In (P4132, no. 213)
functional: r2SCAN
E_coh per atom: 2.38 eV per atom
DOS at E_F: 0.40 per eV per atom
Sommerfeld constant without mass enhancement: 0.94 mJ/(mol K²)
density: 7.04 g/cc
measured: In (I4/mmm): cohesive energy 2.52 eV per atom (0 K), Sommerfeld coefficient 1.672 mJ/(mol K²); In (face-centred tetragonal, I4/mmm): density 7.3 g/cm³ (293 K)

CaIn6Ga (P4/mmm)
functional: r2SCAN
E_coh per atom: 2.58 eV per atom
DOS at E_F: 0.40 per eV per atom
Sommerfeld constant without mass enhancement: 7.52 mJ/(mol K²)
density: 6.56 g/cc

La3Zn2Si2 (lanthanum zinc silicide) (C2/m, no. 12)
functional: r2SCAN
E_coh per atom: 4.06 eV per atom
DOS at E_F: 0.65 per eV per atom
Sommerfeld constant without mass enhancement: 10.64 mJ/(mol K²)
density: 5.90 g/cc

MgIn4Sn (P-6m2)
functional: r2SCAN
E_coh per atom: 2.40 eV per atom
DOS at E_F: 0.44 per eV per atom
Sommerfeld constant without mass enhancement: 6.30 mJ/(mol K²)
density: 6.53 g/cc
formation energy per atom including spin-orbit coupling: 0.030 eV per atom

Mo-Cr-Rh compound MoCr3Rh4 (I4/mmm, no. 139)
functional: r2SCAN
E_coh per atom: 4.87 eV per atom
DOS at E_F: 0.81 per eV per atom
Sommerfeld constant without mass enhancement: 15.20 mJ/(mol K²)
density: 9.96 g/cc

Ca-In-Ga compound CaIn5Ga (P4/mmm, no. 123)
functional: r2SCAN
E_coh per atom: 2.62 eV per atom
DOS at E_F: 0.40 per eV per atom
Sommerfeld constant without mass enhancement: 6.65 mJ/(mol K²)
density: 6.29 g/cc

Mg-Pt-In compound Mg2PtIn8 (P4/mmm, no. 123)
functional: r2SCAN
E_coh per atom: 2.75 eV per atom
DOS at E_F: 0.37 per eV per atom
Sommerfeld constant without mass enhancement: 9.5 mJ/(mol K²)
density: 7.46 g/cc
formation energy per atom including spin-orbit coupling: -0.174 eV per atom

In-Ga compound In3Ga (Pmmn, no. 59)
functional: r2SCAN
E_coh per atom: 2.47 eV per atom
DOS at E_F: 0.40 per eV per atom
Sommerfeld constant without mass enhancement: 3.80 mJ/(mol K²)
density: 6.90 g/cc

Zr-Ti-Mn compound ZrTiMn4 (R3m, no. 160)
functional: r2SCAN
E_coh per atom: 4.00 eV per atom
DOS at E_F: 0.69 per eV per atom
Sommerfeld constant without mass enhancement: 9.72 mJ/(mol K²)
density: 6.43 g/cc

In-Sn compound In3Sn (Immm, no. 71)
functional: r2SCAN
E_coh per atom: 2.54 eV per atom
DOS at E_F: 0.46 per eV per atom
Sommerfeld constant without mass enhancement: 4.36 mJ/(mol K²)
density: 7.18 g/cc
formation energy per atom including spin-orbit coupling: 0.070 eV per atom

Mn4GaAlC2 (manganese gallium aluminum carbide) (P-6m2, no. 187)
functional: r2SCAN
E_coh per atom: 4.51 eV per atom
DOS at E_F: 0.36 per eV per atom
Sommerfeld constant without mass enhancement: 6.72 mJ/(mol K²)
density: 6.26 g/cc

Nb3Mn7FeIn (P3m1)
functional: r2SCAN
E_coh per atom: 4.09 eV per atom
DOS at E_F: 0.79 per eV per atom
Sommerfeld constant without mass enhancement: 22.3 mJ/(mol K²)
density: 8.00 g/cc

MgIn6Ga8 (R-3)
functional: r2SCAN
E_coh per atom: 2.55 eV per atom
DOS at E_F: 0.43 per eV per atom
Sommerfeld constant without mass enhancement: 15.3 mJ/(mol K²)
density: 6.47 g/cc

NbV2Al4 (I4/mmm)
functional: r2SCAN
E_coh per atom: 4.68 eV per atom
DOS at E_F: 0.53 per eV per atom
Sommerfeld constant without mass enhancement: 8.82 mJ/(mol K²)
density: 4.68 g/cc

Ti-Mn-Ga compound Ti4Mn3Ga (Pmmm, no. 47)
functional: r2SCAN
E_coh per atom: 4.13 eV per atom
DOS at E_F: 0.78 per eV per atom
Sommerfeld constant without mass enhancement: 14.64 mJ/(mol K²)
density: 6.12 g/cc

SrPdPuSe3 (Cmcm)
functional: r2SCAN
E_coh per atom: 4.42 eV per atom
DOS at E_F: 0.29 per eV per atom
Sommerfeld constant without mass enhancement: 4.14 mJ/(mol K²)
density: 7.50 g/cc
formation energy per atom including spin-orbit coupling: -1.636 eV per atom